Ca3EuYbO5 (P4/nmm) | r²SCAN (remark: the magnetic order is undecided) | magnetic moment per formula unit 6.94 μB